We ran HSE06 + spin-orbit coupling on holes in BaSrHfSnO6 [#216] and found that its Seebeck coefficient at 600 K (doping 1e+18 per cm³) is 802 μV/K, its Seebeck coefficient at 600 K (doping 1e+19 per cm³) is 604 μV/K, its Seebeck coefficient at 600 K (doping 1e+20 per cm³) is 406 μV/K and its Seebeck coefficient at 600 K (doping 1e+21 per cm³) is 209 μV/K. We ran HSE06 + spin-orbit coupling on holes in ditellurium pentoxide [#4] and found that its Seebeck coefficient at 600 K (doping 1e+18 per cm³) is 749 μV/K, its Seebeck coefficient at 600 K (doping 1e+19 per cm³) is 550 μV/K, its Seebeck coefficient at 600 K (doping 1e+20 per cm³) is 352 μV/K and its Seebeck coefficient at 600 K (doping 1e+21 per cm³) is 153 μV/K. We ran r2SCAN + spin-orbit coupling on holes in MgAl2O4 spinel [Fd-3m] and found that its Seebeck coefficient at 600 K (doping 1e+18 per cm³) is 875 μV/K, its Seebeck coefficient at 600 K (doping 1e+19 per cm³) is 677 μV/K, its Seebeck coefficient at 600 K (doping 1e+20 per cm³) is 478 μV/K and its Seebeck coefficient at 600 K (doping 1e+21 per cm³) is 279 μV/K. We ran r2SCAN + spin-orbit coupling on electrons in CaMg(PO4)F [#15] and found that its Seebeck coefficient at 600 K (doping 1e+18 per cm³) is -498 μV/K, its Seebeck coefficient at 600 K (doping 1e+19 per cm³) is -302 μV/K and its Seebeck coefficient at 600 K (doping 1e+20 per cm³) is -127 μV/K. When electrons in InSbS3 [#62] is calculated with r2SCAN + spin-orbit coupling, the Seebeck coefficient at 600 K (doping 1e+18 per cm³) is -543 μV/K, the Seebeck coefficient at 600 K (doping 1e+19 per cm³) is -346 μV/K, the Seebeck coefficient at 600 K (doping 1e+20 per cm³) is -160 μV/K and the Seebeck coefficient at 600 K (doping 1e+21 per cm³) is -50 μV/K. When electrons in ZrS3 [P21/m] is calculated with r2SCAN + spin-orbit coupling, the Seebeck coefficient at 600 K (doping 1e+18 per cm³) is -606 μV/K, the Seebeck coefficient at 600 K (doping 1e+19 per cm³) is -408 μV/K, the Seebeck coefficient at 600 K (doping 1e+20 per cm³) is -214 μV/K and the Seebeck coefficient at 600 K (doping 1e+21 per cm³) is -77 μV/K. When electrons in ordered Ba0.8Ca0.2F2 [#87] is calculated with r2SCAN + spin-orbit coupling, the Seebeck coefficient at 600 K (doping 1e+18 per cm³) is -530 μV/K, the Seebeck coefficient at 600 K (doping 1e+19 per cm³) is -335 μV/K, the Seebeck coefficient at 600 K (doping 1e+20 per cm³) is -168 μV/K and the Seebeck coefficient at 600 K (doping 1e+21 per cm³) is -70 μV/K. When electrons in CdZnO2 [Pmn21] is calculated with HSE06 + spin-orbit coupling, the Seebeck coefficient at 600 K (doping 1e+18 per cm³) is -378 μV/K, the Seebeck coefficient at 600 K (doping 1e+19 per cm³) is -191 μV/K and the Seebeck coefficient at 600 K (doping 1e+20 per cm³) is -63 μV/K.